Simulation summary

DFT (r2SCAN) predicts that Co12CeB6 in R-3m has a unit cell volume (hexagonal axes) of 560.3 Å³, a number of formula units Z of 3 and a volume per atom of 9.830 Å³. DFT (r2SCAN) predicts that Cd3MgSe3Te in P3m1 has a unit cell volume (8 atoms) of 238.6 Å³. vdW-DF2 gives InGaAl8N4P6 in Cm a unit cell volume of 716.6 Å³, a number of formula units Z of 2 and a volume per atom of 17.91 Å³. DFT-PBEsol gives Cs2SiF6 in Fm-3m a unit cell volume of 687.3 Å³ and a number of formula units Z of 4. DFT (r2SCAN) predicts that Co9Nb2Hf in R-3m has a unit cell volume (hexagonal axes) of 460.4 Å³ and a number of formula units Z of 3. DFT-PBE gives Cu2ZrMg in Fm-3m a unit cell volume of 261.3 Å³ and a number of formula units Z of 4. DFT (r2SCAN) predicts that VMoB3 in C2/m has a unit cell volume of 352.3 Å³ and a number of formula units Z of 8. r2SCAN+rVV10 gives ZrBi2O5 in P4_2/n a unit cell volume of 996.5 Å³, a number of atoms in the cell of 64 and a volume per atom of 15.57 Å³. r2SCAN+rVV10 gives InAsO4 in Cmcm a unit cell volume of 308.4 Å³, a number of formula units Z of 4 and a volume per atom of 12.85 Å³. MACE-MPA-0 (machine-learned potential) predicts that GeTiN2 in R-3m has a unit cell volume (hexagonal axes, 12 atoms) of 142.4 Å³. SevenNet-l3i5 (machine-learned potential) predicts that ScCoTe in P-43m has a unit cell volume of 235.6 Å³ and a number of atoms in the cell of 12. DFT-PBE gives NbTaN2 in P-6m2 a unit cell volume of 87.51 Å³ and a number of atoms in the cell of 8.